First-principles data

CoFeGaMn in F-43m
functional: PBEsol
remark: other calculations of this phase find no net moment
net magnetisation: 3.05 μB per formula unit

lithium hexahydridoplatinate(IV) in Fm-3m
functional: r2SCAN
net magnetisation: 0.00 μB per formula unit